{"compound": "NbS3-I", "space_group": "P-1", "method": "r2SCAN + SOC", "valence spin splitting [meV]": 0.00, "valence spin splitting coefficient α [eV Å]": 0.00, "conduction spin splitting [meV]": 0.00, "conduction spin splitting coefficient α [eV Å]": 0.00}
{"compound": "tetragonal Mn2LuSi2", "space_group": "I4/mmm", "method": "r²SCAN", "states at the Fermi level [per eV per atom]": 0.37}
{"compound": "cubic CuBaP", "space_group": "P213", "method": "r²SCAN", "mean Bader basin volume (Ba) [Å³]": 26.5, "mean Bader basin volume (Cu) [Å³]": 17.0, "mean Bader basin volume (P) [Å³]": 25.7}
{"compound": "rhombohedral Zn2HgBeS4", "space_group": "R3m", "system": "-1.5% uniaxial strain along [1-100]", "method": "r²SCAN", "lowest optical phonon at the zone centre (negative if imaginary) [cm⁻¹]": 27.99, "mean electronic relative permittivity": 6.029, "long-wavelength refractive index (mean over directions)": 2.455}
{"compound": "orthorhombic InNaK2P2", "space_group": "Ibam", "system": "holes in the valence band", "method": "HSE06 + SOC", "Seebeck coefficient at 900 K (doping 1e+18 per cm³) [μV/K]": 756, "Seebeck coefficient at 900 K (doping 1e+19 per cm³) [μV/K]": 558, "Seebeck coefficient at 900 K (doping 1e+20 per cm³) [μV/K]": 361, "Seebeck coefficient at 900 K (doping 1e+21 per cm³) [μV/K]": 175}
{"compound": "In4GaAs4Sb", "space_group": "I-4m2", "method": "PET-OMAD-S (machine-learned potential)", "bulk modulus [GPa]": 52}
{"compound": "tetragonal NiFe2B2", "space_group": "P4/mbm", "method": "r²SCAN", "magnetic moment [μB per atom]": 0.99}
{"compound": "triclinic C24H12Br2O6", "space_group": "P-1", "method": "r2SCAN+rVV10", "energy above hull [meV/atom]": 394, "cohesive energy [eV/atom]": 5.36, "density [g/cm³]": 1.90}
{"compound": "tetragonal zircon VBiO4", "space_group": "I41/amd", "system": "at 300 K", "method": "r²SCAN", "median free path (heat carriers) [nm]": 3.8, "median speed (heat carriers) [km/s]": 2.2, "median lifetime (heat carriers) [ps]": 1.5}
{"compound": "orthorhombic MnLiNa2As2", "space_group": "Ibam", "method": "r²SCAN", "magnetic moment [μB per atom]": 0.67}
{"compound": "non-crystalline Ge23Sb22Se55", "method": "r2SCAN with HSE06's shift", "remark": "a learned potential made the glass; this method failed a lab check: Tauc gap, between like materials", "computed Tauc gap [eV]": 1.087}
{"compound": "rhombohedral W2MnLa2Ba2O12", "space_group": "R-3m", "method": "r2SCAN+U shifted to the HSE06 gap", "refractive index at 589 nm (across c)": 2.36, "refractive index at 589 nm (along c)": 2.23}
{"compound": "Cs3PuBr7", "space_group": "Cm", "method": "r2SCAN+rVV10", "nearest neighbours (Pu–Br) [Å]": 2.74, "nearest neighbours (Cs–Br) [Å]": 3.53}
{"compound": "hexagonal Cr2CuAgO4", "space_group": "P-6m2", "method": "r2SCAN+U", "Curie Weiss temperature [K]": -28}
{"compound": "cubic GaAs", "system": "copper-tellurium pair (Cu_Ga–Te_As)", "method": "r²SCAN", "transition level above valence band (0/-1) [eV]": 0.18}
{"compound": "monoclinic NH4WCl6", "space_group": "C2/c", "method": "r2SCAN+U+rVV10", "mean Bader basin volume (N) [Å³]": 15.6, "mean Bader basin volume (H) [Å³]": 2.9, "mean Bader basin volume (W) [Å³]": 11.6, "mean Bader basin volume (Cl) [Å³]": 28.4}